Within r2SCAN meta-GGA, Ir4NiAu (P4/mmm) is found to have a unit cell volume (6 atoms) of 85.13 Å³.
Within RPBE, CaMn2O4 marokite is found to have a unit cell volume of 335.2 Å³, a number of formula units Z of 4 and a volume per atom of 11.97 Å³.
lead zirconate (Amm2) was studied in PET-OMat-S (machine-learned potential), where its unit cell volume (10 atoms) equals 149.9 Å³.
Within SevenNet-l3i5+D3(BJ) (machine-learned potential), InGaSe2 (R3m) is found to have a unit cell volume (hexagonal axes) of 322.9 Å³ and a number of formula units Z of 3.
Ba5Bi2O2 (C2/m) was studied in PBEsol+D3, where its unit cell volume equals 593.1 Å³ and its number of formula units Z equals 2.
Rb2Th(AsO4)2 (P21/c) was studied in r2SCAN meta-GGA, where its unit cell volume (Z = 4) equals 834.6 Å³.
Within r2SCAN meta-GGA, AgInTeSe (P1) is found to have a unit cell volume (12 atoms) of 300.6 Å³.
Sm3Ni4Si4I (I-4m2) was studied in r2SCAN meta-GGA, where its unit cell volume (24 atoms) equals 465.6 Å³.
BeCdZn3Se5 (Imm2) was studied in DFT (PBEsol), where its unit cell volume equals 444.6 Å³, its number of atoms in the cell equals 20 and its volume per atom equals 22.23 Å³.
Hf3VAl2C2 (P3m1) was studied in r2SCAN meta-GGA, where its unit cell volume equals 122.8 Å³ and its number of formula units Z equals 1.
Hf3Se4Te2 (P-3m1) was studied in r²SCAN+rVV10, where its unit cell volume (9 atoms) equals 243.5 Å³.
Ca2CdO3 (P-3m1) was studied in DFT-LDA, where its unit cell volume equals 77.03 Å³, its number of atoms in the cell equals 6 and its volume per atom equals 12.84 Å³.
Within DFT (PBEsol), K2Na2HgAs2 (R-3m) is found to have a unit cell volume (hexagonal axes) of 689.8 Å³ and a number of formula units Z of 3.
Within HSE06 hybrid DFT, rhombohedral lanthanum gallate is found to have a unit cell volume (hexagonal axes) of 352.3 Å³ and a number of formula units Z of 6.
Within r2SCAN meta-GGA, LaCoSi3 (I4mm) is found to have a unit cell volume (10 atoms) of 167.9 Å³.
ST12 germanium was studied in GFN1-xTB (tight binding), where its unit cell volume (12 atoms) equals 268.3 Å³.
Within HSE06 hybrid DFT, V3Mo2Al (P4/mmm) is found to have a unit cell volume of 84.92 Å³ and a number of formula units Z of 1.
Within r²SCAN+rVV10, Cs3PaPu2Te6 (C2/m) is found to have a unit cell volume of 981.4 Å³, a number of formula units Z of 2 and a volume per atom of 40.89 Å³.
Ba3Sc4O9 (P6_3/m) was studied in r2SCAN meta-GGA, where its unit cell volume equals 933.1 Å³ and its number of atoms in the cell equals 64.
Within r2SCAN meta-GGA, Pb3SnS3Te (Amm2) is found to have a unit cell volume (16 atoms) of 453.5 Å³ and a volume per atom of 28.35 Å³.
PdNiGeSi (P2_1/m) was studied in DFT (PBEsol), where its unit cell volume (8 atoms) equals 111.1 Å³ and its volume per atom equals 13.89 Å³.
Within MACE-MPA-0 (machine-learned potential), Rb2InCuCl6 (Fm-3m) is found to have a unit cell volume (40 atoms) of 1079 Å³ and a volume per atom of 26.99 Å³.
Within r²SCAN+U, CrSi2O5 (C2/m) is found to have a unit cell volume (Z = 8) of 902.4 Å³.
Within r2SCAN meta-GGA, GaGe2 (I4_1/amd) is found to have a unit cell volume of 277.4 Å³ and a number of formula units Z of 4.
KLaTa2O6 (Fm-3m) was studied in r2SCAN meta-GGA, where its unit cell volume equals 521.7 Å³ and its number of formula units Z equals 4.
Nd(OH)3·2H2O (Pnma) was studied in r²SCAN+rVV10, where its unit cell volume equals 429.0 Å³ and its number of atoms in the cell equals 52.
Within r2SCAN meta-GGA, hafnium disulfide (Pca2_1) is found to have a unit cell volume (Z = 4) of 235.6 Å³.
Co7Pb (I4/mmm) was studied in EAM (force field), where its unit cell volume equals 214.3 Å³ and its number of atoms in the cell equals 16.
PbTiSiO5 (C2/c) was studied in r2SCAN meta-GGA, where its unit cell volume (Z = 4) equals 397.8 Å³ and its volume per atom equals 12.43 Å³.
strontium gallate (Pnma) was studied in r2SCAN meta-GGA, where its unit cell volume equals 308.6 Å³ and its number of formula units Z equals 4.
Sc4AgS2 (Cmcm) was studied in r2SCAN meta-GGA, where its unit cell volume (Z = 4) equals 557.2 Å³.
Within DFT (PBEsol), Ni4InSb (Cmcm) is found to have a unit cell volume (Z = 4) of 332.9 Å³ and a volume per atom of 13.87 Å³.